Calculated properties

* MoRe (No. 156): PET-OMAD-S (machine-learned potential) unit cell volume 60.32 Å³, number of formula units Z 2
* Sr<sub>2</sub>Au (No. 58): vdW-DF-C09 unit cell volume 234.8 Å³, number of formula units Z 2, volume per atom 39.14 Å³
* K3SmAs2S8 (C2/c): DFT (LDA) unit cell volume 1417 Å³, number of formula units Z 4, volume per atom 25.31 Å³
* Ru<sub>8</sub>Si<sub>3</sub>Ge<sub>9</sub> (No. 1): DFT (r2SCAN) unit cell volume 297.6 Å³, number of atoms in the cell 20